formula	symmetry	case	functional	remark	result
Ba2ZnFeO6	Fm-3m	-	r2SCAN+U	-	σ_abs/V for a small spherical nanoparticle in water at λ = 400–700 nm 19 μm²/μm³; σ_abs/V for a small spherical nanoparticle in water at λ = 700–1350 nm 7.3 μm²/μm³
amorphous Zr2Al2O7	-	Ag on Al's site, mean over sites	HSE06	this method missed its lab check; a learned potential made the glass; only 3 of 6 sites gave a value	unrelaxed charge transition level from E_VBM, 0 → +1 in the 0 geometry 0.11 eV; vertical CTL (0 → +1) depth from the CBM 5.37 eV
Na3Y2US6	C2/m	-	HSE06	-	calculated electronic band gap 1.2 eV
LaVN3	P1	-	r2SCAN	-	formation energy relative to the convex hull 52 meV per atom; cohesive energy Ec 5.85 eV/atom; mass per unit volume 5.98 g/cm^3
ordered Ta1.5Nb1.5Rh	R32	-	r2SCAN	-	bare plasma frequency ωpl 3.71 eV; Fermi velocity vF (rms) 4.51 ×10⁵ m/s; ρ0λ product 16.6 ×10⁻¹⁶ Ω m²
alpha-gold monoselenide	C2/m	-	HSE06 with spin–orbit coupling	-	thermoelectric power of the undoped crystal along its lowest-resistivity direction at 300 K -14 μV/K; thermoelectric power of the undoped crystal along its lowest-resistivity direction at 600 K -16 μV/K; thermoelectric power of the undoped crystal along its lowest-resistivity direction at 900 K -17 μV/K; thermopower S at 300 K (undoped, direction of second-highest electrical conductivity) -21 μV/K; thermopower S at 600 K (undoped, direction of second-highest electrical conductivity) -30 μV/K; thermopower S at 900 K (undoped, direction of second-highest electrical conductivity) -35 μV/K
Nb4VRu5	P4/mmm	-	r2SCAN	-	electronic density of states at the Fermi level N(EF) 0.98 per eV per atom
Ca8Zn2In	Imm2	-	r2SCAN	-	3d orbital population per Zn atom (occupied states) 10; centre of gravity of the occupied Zn 3d states with respect to the Fermi energy -6.91 eV; 5s orbital population per In atom (occupied states) 1.7; centre of gravity of the occupied In 5s states with respect to the Fermi energy -5.20 eV; 5p orbital population per In atom (occupied states) 4.0; centre of gravity of the occupied In 5p states with respect to the Fermi energy -1.18 eV